Computed values

Formula & Space group & Theory & Result \\
\hline
BiI3 (bismuth triiodide) & C2/m, monoclinic & r2SCAN+rVV10, with polar phonons by Feynman's polaron & electron large-polaron effective mass 0.360 m_0 \\
ordered AgTe1.5Se0.5 & P-3m1, trigonal & r2SCAN+rVV10 & net spin moment 0.00 μ_B/atom \\